Simulation summary

Calculations on the (221) surface of LiRuSbZn [F-43m] with r2SCAN+rVV10 yield a specific surface energy of 1.04 J/m2.

Calculations on Si3Ti3V2 [P6_3/mcm] with r2SCAN yield an imaginary part of the interband dielectric function at 3 eV of 14 and an imaginary part of the interband dielectric function at 5 eV of 8.4.

Calculations on C8H8N2O4 [P-1] with r2SCAN with spin–orbit coupling yield a spin splitting ΔE_VB of 0.00 meV, a valence-band spin-splitting constant of 0.00 eV Å, a spin splitting of the conduction band of 0.00 meV and a spin-splitting parameter α of the conduction band of 0.00 eV Å.

Calculations on TaMoO4 [Cmmm] with HSE06 yield an electronic dielectric constant of 5.76, an optical index n of 2.40, a birefringence Δn of 0.368, a normal-incidence reflectance below the band gap of 0.170 and an electronic dipole polarizability of 10.5 Å³ per formula unit.

Calculations on ThN(100) on top of AlP(100) with r2SCAN+rVV10 yield a shortest nearest-neighbour distance across the interface of 1.95 Å and an interface dipole Δ of -1.93 eV.

With r2SCAN+rVV10, we obtain for Mo(100) on top of BiScO3(010) (remark: this method failed a lab check: work of separation) an interfacial work of separation of 3.05 J/m2.

With r2SCAN+rVV10, we obtain for Sn(BF4)2 [C2/m] an effective mass of electrons of 1.30 m_e.

With r2SCAN, we obtain for Co3PtSc2 [R-3m] a N(E_F) with SOC of 0.46 per eV per atom and a cohesive energy E_c including the spin-orbit interaction of 5.08 eV per atom.

Calculations on Ge2Zr [P6/mmm] with HSE06 (remark: doubtful: it includes the strain energy of another functional's geometry) yield an energy per atom referenced to the P6222 structure of 474.5 meV per atom.

With r2SCAN, we obtain for Sc2WRuC3 [Cm] (remark: metallic, and in good metals electrons carry most of the heat) a Pugh's ductility index (B/G) of 1.71, a v_l of 6.54 km s⁻¹, a transverse sound velocity of 3.75 km s⁻¹, a mean sound velocity v_m of 4.17 km s⁻¹, a T_Debye of 529 K and a minimum lattice thermal conductivity of 1.4 W/m·K.

Calculations on Br6Mn15O20 [Fm-3m] (at a temperature of 600 K) with r2SCAN+U (remark: These force constants put the top of the spectrum at 667 cm⁻¹, where frozen waves give 708, so the fit is doubtful) yield a frequency below which phonons contribute 50% of κ_L of 57 1/cm and a frequency below which phonons contribute 90% of κ_L of 199 1/cm.

Calculations on C8H10CuN6S2 [P-1] with r2SCAN+rVV10 yield a ΔE_hull of 198 meV per atom, a cohesive energy of 4.62 eV per atom and a density ρ of 1.82 g/cm³.

With r2SCAN, we obtain for Ni2GeSi [Pmn21] a modulus of elasticity in shear of 77.0 GPa, an E of 200 GPa, a Poisson's ratio σ of 0.30, a density ρ of 7.19 g/cm³, a bulk modulus B of 164 GPa and a universal anisotropy of 2.0.

With r2SCAN, we obtain for La2O6Te [P2_12_12_1] an effective mass of electrons of 0.75 m_e.

With r2SCAN, we obtain for the (111) surface of antiperovskite Mn3NNi (outermost layer a half-occupied layer of N, subsurface Mn3Ni) a work function Φ of 4.88 eV.

With r2SCAN with HSE06 band edges, we obtain for Ti2Pd3 on InGaAs2(001) (remark: this method failed its lab check) a Schottky barrier Φ_n of -0.02 eV and a Schottky barrier Φ_p of 0.54 eV.

With r2SCAN, we obtain for Sc2Pd9In [P4/mmm] a Sc–Pd nearest-neighbor distance of 2.79 Å, a d_NN(Pd–Pd) of 2.80 Å and a Pd–In nearest-neighbor distance of 2.82 Å.

Calculations on Zr2Ta2Ru [I4/mmm] with r2SCAN yield an absorption cross section per unit volume of a small sphere in water from 400 to 700 nm of 13 μm²/μm³ and an absorption cross section per unit volume of a small sphere in water from 700 to 1350 nm of 5.0 μm²/μm³.

With Boltzmann equation in r2SCAN, we obtain for AlSb [F-43m] a coherence fraction κ_C/(κ_P + κ_C) at 300 K from r2SCAN BTE calculations of 0.41 %, a κ_L anisotropy (max/min) at 300 K from the r²SCAN phonon BTE of 1.00, a lattice thermal conductivity along the least conductive direction at 300 K (BTE, r2SCAN) of 61.38 W/m·K, a mean relative phonon linewidth at 300 K (BTE, r2SCAN) of 0.17 % and an average κ_L (r2SCAN, 300 K) of 61.38 W/m·K. When it is measured, the thermal conductivity is 0.59 W/(cm K) (zincblende).

With r2SCAN, we obtain for the (10-11) surface of Al3La9O2 [P-3m1] (outermost layer La3Al3, subsurface La6O2) a work function Φ of 2.53 eV.

With r2SCAN, we obtain for AlTi2 [Cmcm] an elastic constant C11 of 167 GPa, an elastic constant C12 of 78.1 GPa, an elastic constant C13 of 63.9 GPa, an elastic constant C22 of 210 GPa, an elastic constant C23 of 48.6 GPa and an elastic constant C33 of 231 GPa.

With r2SCAN, we obtain for MgZn2-type LuOs2 an absorption cross section per unit volume of a small sphere in water from 400 to 700 nm of 11 μm²/μm³ and an absorption cross section per unit volume of a small sphere in water from 700 to 1350 nm of 3.8 μm²/μm³.

Calculations on NiPdCuGa [F-43m] with r2SCAN yield a real dielectric function ε_1(633 nm) of -3.7 and an imaginary permittivity ε″ at 633 nm of 15.

Calculations on B2Nb2Ta [P4/mbm] with r2SCAN yield a heat of formation of -0.73 eV per atom.